Q: What does HSE06 hybrid DFT give for S on Si's site next to Te on Si's site in diamond cubic Si in Fd-3m (remark: shallow levels aren't counted)?
A: The highest stable charge is 2 e and the lowest stable charge is 0 e.

Q: What does r2SCAN+rVV10 give for KLiNpBr5 in C2/c, no. 15?
A: The energy above hull is 73 meV/atom, the cohesive energy is 3.71 eV/atom, the density is 4.16 g/cm³ and the formation energy with spin-orbit coupling is -1.819 eV/atom.

Task: estimate the r2SCAN meta-GGA result for Ag4Mg5Tl in P4/mmm, no. 123 (under biaxial strain of +1.5% in the (001) plane).
Answer: density of states within about 0.2 eV of the Fermi level 0.286 states/eV per atom and mean in-plane stress, positive in tension 1.548 GPa

Q: What does r2SCAN meta-GGA give for Ba6ZrSe8 in Fm-3m, no. 225?
A: The hole mass (harmonic mean over directions) is 0.719 m_e.

Task: estimate the r2SCAN meta-GGA result for Ce5Ga3 in I4/mcm, no. 140.
Answer: cohesive energy 4.00 eV/atom and density 7.15 g/cm³

Task: estimate the r2SCAN shifted to the HSE06 gap with spin–orbit coupling result for Tl2PbBr2F2 in I4/mmm.
Answer: refractive index at long wavelengths 2.18, electronic permittivity 4.74, refractive index at 589 nm 2.31, birefringence at long wavelengths 0.217, birefringence at 589 nm 0.281 and Abbe number 11

Task: estimate the r2SCAN meta-GGA result for Ba2HfO4 in I4/mmm, no. 139.
Answer: mean on site force constant (Ba) 102 N/m, mean on site force constant (Hf) 365 N/m and mean on site force constant (O) 143 N/m

Q: What does r2SCAN meta-GGA give for a (10-1)-oriented surface of Y2AlGe in P21/m, no. 11?
A: The work function is 2.63 eV.

Task: estimate the BLYP result for TiIrSi in Pnma, no. 62 (remark: doubtful: it includes the strain energy of another functional's geometry).
Answer: formation energy -0.83 eV per atom

Task: estimate the r2SCAN meta-GGA result for Co2Rh3Pt4 in C2/m, no. 12.
Answer: field gradient Vzz (Co) 4.69 ×10²¹ V/m², quadrupole coupling size (Co) 47.6 MHz and highest NQR line (Co) 10.1 MHz

Task: estimate the r2SCAN meta-GGA result for YMg11Ag in C2/m.
Answer: unscreened plasma energy of free electrons 4.44 eV, least unscreened plasma energy over polarisations 4.03 eV, lowest plasmon 10.72 eV, plasmonic quality −ε1/ε2 at 633 nm 0.80, sunlight absorbed by an opaque piece 24 % and daylight through a 10 nm film 18 %

Task: estimate the r2SCAN meta-GGA result for Na3GaV2O4 in C2/m, no. 12.
Answer: shear modulus 45 GPa and Young's modulus 115 GPa

Q: What does AM05 give for Mg4CrSTe4 in I-4, no. 82?
A: The density of states within about 0.2 eV of the Fermi level is 0.355 states/eV per atom, the spin polarisation near the Fermi level is 100 % and the largest spin moment on one atom is 3.617 μB.

Q: What does r2SCAN+rVV10 give for TlMgAsI6 in P312, no. 149?
A: The field gradient Vzz (As) is 0.00 ×10²¹ V/m², the field gradient Vzz (I) is 41.7 ×10²¹ V/m², the field gradient's asymmetry (I) is 0.75, the quadrupole coupling size (I) is 693 MHz and the highest NQR line (I) is 191 MHz.

Task: estimate the r2SCAN+SOC result for LaPdSi in I41md, no. 109 (uniaxial [110] strain of +2.25%).
Answer: density of states within about 0.2 eV of the Fermi level 0.588 states/eV per atom, energy relative to the unstrained cell 2.944 meV/atom and uniaxial stress, positive in tension 1.903 GPa

Q: What does r2SCAN meta-GGA give for AuScO2 in R-3m, no. 166 (300 K)?
A: The cubic forces at classical thermal displacements percent of harmonic is 19, the four phonon percent of heat carrying phonons scattering is 14 and the tunnelling percent of conductivity is 1.

Q: What does r2SCAN meta-GGA give for a (311)-oriented surface of Cu2ZnO4 in Fd-3m, no. 227 (terminated by 3 O, with O beneath and, on the other side, Cu-terminated, with 3 O beneath)?
A: The mean surface energy is 1.39 J/m² and the mean tensile surface stress averaged over directions is 2.1 N/m.

Q: What does r2SCAN meta-GGA give for rhenium replacing molybdenum (site 1 of 2) in δ3-MoN (site fraction 1/16)?
A: The substitution energy is 1.41 eV.

Task: estimate the HSE06, on the structure from r2SCAN+U, of the electrons alone, at long wavelengths result for wolframite-type NiWO4.
Answer: birefringence 0.129 and refractive index 2.223

Q: What does r2SCAN+rVV10 give for NiPtTe2 in R3m, no. 160?
A: The electrons per atom (filled shells, Ni 3d) is 8.9, the band centre from the Fermi level (filled shells, Ni 3d) is -1.92 eV, the electrons per atom (filled shells, Pt 5d) is 8.9, the band centre from the Fermi level (filled shells, Pt 5d) is -3.70 eV, the electrons per atom (filled shells, Te 5s) is 1.9 and the band centre from the Fermi level (filled shells, Te 5s) is -11.85 eV.

Task: estimate the r2SCAN+U result for TlPbUCl6 in P-31c, no. 163.
Answer: mean Bader basin volume (Tl) 34.5 Å³, mean Bader basin volume (Pb) 24.7 Å³, mean Bader basin volume (U) 22.0 Å³ and mean Bader basin volume (Cl) 36.8 Å³

Q: What does r2SCAN meta-GGA give for NbPt12In3 in P4/mmm?
A: The states at Fermi level with spin-orbit coupling is 0.47 per eV per atom.

Q: What does r2SCAN+rVV10 give for Ga2Te2S in Cc, no. 9?
A: The energy above hull is 33 meV/atom, the cohesive energy is 3.33 eV/atom, the density is 4.97 g/cm³ and the formation energy with spin-orbit coupling is -0.497 eV/atom.

Q: What does Boltzmann equation in the hybrid HSE06 give for CuZn2V2O8 in P-1, no. 2 (remark: without scattering by spins)?
A: The ratio of the lattice thermal conductivity in HSE06 at 300 K in the best direction to that in the worst is 1.97, the lattice thermal conductivity in HSE06 at 300 K in the worst direction is 3.62 W/(m K) and the mean lattice thermal conductivity at 300 K by the Boltzmann equation in HSE06 is 5.52 W/(m K).

Q: What does HSE06 hybrid DFT give for MgNi2O3 in C2/m, no. 12 (remark: doubtful: two programs disagree under PBEsol)?
A: The calculated band gap is 3.80 eV.

Task: estimate the r2SCAN meta-GGA result for Sc3Hf in Pmm2, no. 25.
Answer: states at the Fermi level 1.18 per eV per atom

Q: What does HSE06 hybrid DFT give for C9H20LiN3O2S in P-1, no. 2?
A: The calculated band gap is 5.20 eV.

Q: What does r2SCAN meta-GGA give for TiPt5Al in P4/mmm?
A: The resistivity times mean free path along worst axis is 35.9 ×10⁻¹⁶ Ω m².

Task: estimate the rVV10 result for ZrMoSe3Te in P3m1.
Answer: lowest optical phonon at the zone centre (negative if imaginary) 17.96 cm⁻¹

Q: What does r2SCAN meta-GGA give for Ca3Au2In in P4/mmm?
A: The interband ε2 (3 eV) is 6.7 and the interband ε2 (5 eV) is 4.5.

Q: What does GGA-PBEsol give for V substituting for Nb (site 1 of 2) in HfNb2Si2C5 in Cm (1 in 6)?
A: The density of states within about 0.4 eV of the Fermi level is 0.362 states/eV per atom.

Task: estimate the r2SCAN+D3(BJ) result for Pt3Se4TeS in Cm, no. 8.
Answer: highest zone-centre vibration of the computed cell 289.1 cm⁻¹ and energy of mixing from Pt3Se4Te2 and Pt3Se4S2 in the C2/m structure 7.607 meV/atom